Simulation summary

compound  symmetry  case  method  result
triclinic CuAl2SbO6  P-1, #2  -  r2SCAN+rVV10  V/N 10.0 A^3/atom
monoclinic Sr2BN2I(001) surface  P2_1/m, #11  SrNI-terminated, with B beneath  r²SCAN  Δz of surface I (positive away from the slab center) -0.03 Å; Δz of surface Sr (positive away from the slab center) -0.14 Å; Δz of surface N (positive away from the slab center) -0.19 Å
ZnMoO4  P21/c  -  r²SCAN  average Bader volume of Zn 9.8 Å3; average Bader volume of Mo 10.6 Å3; average Bader volume of O 15.8 Å3
monoclinic Ba2Co(BO3)2  C2/m, #12  -  r2SCAN+U  average self-force constant of Ba 121 N/m; average self-force constant of Co 143 N/m; average self-force constant of B 583 N/m; average self-force constant of O 278 N/m
orthorhombic Hf6NbIn5  Cmmm, #65  -  r²SCAN  occupation n_5p per In atom 2.3; barycentre of the filled part of the In 5p band referenced to the Fermi energy -2.92 eV
monoclinic CdSiTe3  C2/m, #12  nonmagnetic calculation  r2SCAN+rVV10  ρ 5.21 g cm⁻³; energy of cohesion 2.93 eV atom⁻¹
monoclinic Ca4GeI5  C2/m, #12  -  r2SCAN+rVV10  calculated band gap including spin-orbit coupling 0.00 eV
C15 UIr2  -  -  r²SCAN  elastic stiffness constant C11 313 GPa; elastic stiffness constant C12 163 GPa; elastic stiffness constant C44 121 GPa